First-principles data

We ran HSE06 on an Al dopant on a Si site neighboring Si on the Hf site in zircon-type HfSiO4 (remark: Al_Si–Si_Hf(+1) can rearrange into a lower defect; Al_Si–Si_Hf can rearrange into a lower defect; the host may rearrange around Al_Si–Si_Hf(+1)) and found that its transition level above valence band (+1/0) is 0.52 eV and its transition level below conduction band (+1/0) is 6.72 eV.
We ran r2SCAN with HSE06 band edges on a C dopant on an O site in m-HfO2 (Wyckoff 4e, x = 0.43, y = 0.17, z = 0.66) and found that its transition level above valence band (+4/+3) is 2.18 eV, its transition level below conduction band (+4/+3) is 3.51 eV, its transition level above valence band (-1/-2) is 3.54 eV and its transition level below conduction band (-1/-2) is 2.15 eV.
We ran r2SCAN with HSE06 band edges on Al on the Be site in BeAl2SiN4 [I-42m, no. 121] and found that its transition level above valence band (+1/0) is 4.62 eV and its transition level below conduction band (+1/0) is 0.07 eV.
When Sc on Mg's site in Cu2MgO4 [I41/a] is calculated with HSE06, the transition level above valence band (+1/0) is 2.00 eV and the transition level below conduction band (+1/0) is 0.12 eV.
We ran r2SCAN with HSE06 band edges on a H interstitial in SrAgAsO4 [Cmcm, no. 63] and found that its transition level above valence band (+1/-1) is 2.77 eV and its transition level below conduction band (+1/-1) is 0.35 eV.
When a La dopant on a Ca site neighboring an Y dopant on a Ca site in fluorite CaF2 is calculated with HSE06 (remark: the host may rearrange around La_Ca–Y_Ca(-1); the host may rearrange around La_Ca–Y_Ca(-2); at or just beyond a band edge in HSE06), the transition level above valence band (-1/-2) is 9.52 eV and the transition level below conduction band (-1/-2) is -0.07 eV.
We ran r2SCAN with HSE06 band edges on a vanadium dopant on a Ti site in pre-perovskite PbTiO3 [I4/m, no. 87] and found that its transition level above valence band (+1/0) is 2.12 eV, its transition level below conduction band (+1/0) is 1.40 eV, its transition level above valence band (0/-1) is 2.90 eV and its transition level below conduction band (0/-1) is 0.62 eV.
We ran r2SCAN with HSE06 band edges on interstitial P in hexagonal La2O3 [P-3m1] and found that its transition level above valence band (+5/+3) is 2.10 eV, its transition level below conduction band (+5/+3) is 3.19 eV, its transition level above valence band (+3/-1) is 3.17 eV, its transition level below conduction band (+3/-1) is 2.12 eV, its transition level above valence band (-1/-3) is 3.62 eV and its transition level below conduction band (-1/-3) is 1.67 eV.